First-principles data

LaPd₄Sn₆ (I4̄2m) by MACE-MPA-0 (machine-learned potential) -> conventional cell volume 515.9 Å³, number of atoms in the cell 22
PdGa₂ (Fm3̄m) by r²SCAN-L -> conventional cell volume (Z = 4) 211.9 Å³
Tm3PbGe (Pm-3m) by PET-OMat-S (machine-learned potential) -> conventional cell volume (Z = 1) 150.3 Å³
indium(III) selenide (In₂Se₃) (P3̄m1) by r²SCAN+rVV10 -> conventional cell volume (5 atoms) 129.3 Å³, volume per atom 25.87 Å³